Calculated properties

Na2MgSiS4 (space group #7) by r2SCAN+rVV10 -> cell volume 344.5 Å³, number of formula units Z 2
Pt2Ga2Al (space group #156) by r2SCAN -> volume of the conventional unit cell (Z = 1) 80.85 Å³